DFT results

Within DFT-r2SCAN, cubic PbAcNi2O6 in Fm-3m, No. 225 is found to have a cell volume V (Z = 4) of 455.6 Å³ and a volume per atom of 11.39 Å³.
Within DFT-PBEsol, tetragonal SrTaNO2 in P4mm, No. 99 is found to have a cell volume V (Z = 1) of 66.29 Å³.
ZnPt4Ni2Pd2 in Imm2 was studied in DFT-r2SCAN, where its unit cell volume (Z = 2) equals 253.5 Å³.
Within rev-vdW-DF2, monoclinic CuGeS3 in P21/m, No. 11 is found to have a volume of the conventional unit cell of 206.9 Å³ and a number of formula units Z of 2.
YbH4P2 in I41/amd was studied in DFT-HSE06, where its volume of the unit cell (Z = 4) equals 460.1 Å³ and its volume per atom equals 16.43 Å³.
tetragonal MnCo in P4/mmm, No. 123 was studied in DFT-PBEsol, where its volume of the unit cell (Z = 1) equals 20.65 Å³.
tetragonal NbPd9Cd2 in P4/mmm, No. 123 was studied in DFT-r2SCAN, where its unit cell volume equals 188.3 Å³ and its number of atoms in the cell equals 12.
monoclinic Al3BAs4 in Cm, No. 8 was studied in DFT-r2SCAN, where its volume of the conventional unit cell equals 327.5 Å³ and its number of formula units Z equals 2.
tetragonal Na2HgO2 in I4/mmm, No. 139 was studied in PBE+D3, where its unit-cell volume equals 159.6 Å³ and its number of formula units Z equals 2.
Within r²SCAN+rVV10, orthorhombic ordered AgBr0.75Cl0.25 in Pmmn, No. 59 is found to have a unit cell volume (16 atoms) of 432.6 Å³.
cubic LiPd2Sn in Fm-3m, No. 225 was studied in DFT-r2SCAN, where its unit cell volume (Z = 4) equals 249.8 Å³.
monoclinic Mg2CrAu in P21/m, No. 11 was studied in DFT-r2SCAN, where its unit cell volume equals 1412 Å³ and its number of atoms in the cell equals 80.